Co3Al4 (R-3m) by DFT (r2SCAN) → mean interband ε2 from 800 to 2500 nm 8.9
Y3Au7Ge4 (C2/m) by DFT (r2SCAN) → mean interband ε2 from 800 to 2500 nm 34
Y3Ag (Pnma) by DFT (r2SCAN) → mean interband ε2 from 800 to 2500 nm 33
BaPtSn2 (Cmcm) by DFT (r2SCAN) → mean interband ε2 from 800 to 2500 nm 20
Cu5Ge (R32) by DFT (r2SCAN) → mean interband ε2 from 800 to 2500 nm 60
Ca3Zn8Al (R3m) by DFT (r2SCAN) → mean interband ε2 from 800 to 2500 nm 67
Hf2AgZn16 (R3m) by DFT (r2SCAN) → mean interband ε2 from 800 to 2500 nm 41
Y4AsTe3 (Cmmm) by r²SCAN+rVV10 → mean interband ε2 from 800 to 2500 nm 15
BaCa3Cu (Pm-3m) by DFT (r2SCAN) → mean interband ε2 from 800 to 2500 nm 27
PdAg3Au2 (P6/mmm) by DFT (r2SCAN) → mean interband ε2 from 800 to 2500 nm 23
Ti2Ni2Pd (P4/mbm) by DFT (r2SCAN) → mean interband ε2 from 800 to 2500 nm 50
TiMnAl6 (P4/mmm) by DFT (r2SCAN) → mean interband ε2 from 800 to 2500 nm 31
LaYAl2 (Amm2) by DFT (r2SCAN) → mean interband ε2 from 800 to 2500 nm 30
Fe3Co4Al (P4/mmm) by DFT (r2SCAN) → mean interband ε2 from 800 to 2500 nm 20
MgRh3Si7 (R-3c) by DFT (r2SCAN) → mean interband ε2 from 800 to 2500 nm 16
Ti5Al2C3 (R-3m) by DFT (r2SCAN) → mean interband ε2 from 800 to 2500 nm 25